cubic Eu6Sn2NCl (space group Fm-3m, no. 225) was studied in DFT (r2SCAN), where its unit cell volume (40 atoms) equals 1150 Å³.
Within DFT-PBE, rocksalt LiCl is found to have a unit cell volume (Z = 4) of 136.5 Å³.
NiAs-type NiBi (space group P6_3/mmc, no. 194) was studied in DFT-PBEsol, where its unit cell volume (Z = 2) equals 75.48 Å³.
wurtzite MnO was studied in HISS (remark: not the ground state), where its unit cell volume equals 54.43 Å³ and its number of formula units Z equals 2.
Within DFT (r2SCAN), trigonal Co2NiSi6 (space group P-3m1, no. 164) is found to have a unit cell volume of 113.3 Å³, a number of formula units Z of 1 and a volume per atom of 12.59 Å³.
Within DFT (r2SCAN), K2TiO3 (space group Cmcm) is found to have a unit cell volume (Z = 4) of 379.9 Å³.
Within DFT (r2SCAN), Cs3PuNb2O8 (space group P-3m1) is found to have a unit cell volume (Z = 1) of 296.5 Å³.
Within DFT-PBE, hexagonal YNi4Al (space group P-6m2, no. 187) is found to have a unit cell volume (Z = 1) of 85.83 Å³.
GaSn (space group C2/m) was studied in TM, where its unit cell volume (Z = 2) equals 88.35 Å³ and its volume per atom equals 22.09 Å³.
KInBiH (space group P3m1) was studied in DFT (LDA), where its unit cell volume (4 atoms) equals 106.2 Å³.
Within DFT (r2SCAN), cubic PdGa2 (space group Fm-3m, no. 225) is found to have a unit cell volume of 207.5 Å³, a number of formula units Z of 4 and a volume per atom of 17.29 Å³.
Li2Ni3Si (space group R-3m) was studied in DFT (LDA), where its unit cell volume (hexagonal axes) equals 209.4 Å³ and its number of atoms in the cell equals 18.